Calculated properties

Compound; Space group; Functional; ρ_calc [g cm⁻³]; Formation energy with respect to competing phases [meV per atom]; Cohesive energy [eV per atom]
trigonal Be2GaPTe2; P3m1, No. 156; r2SCAN; 4.75; 18; 3.53
orthorhombic AsCuMg; Pnma, No. 62; r2SCAN; 5.56; 15; 3.26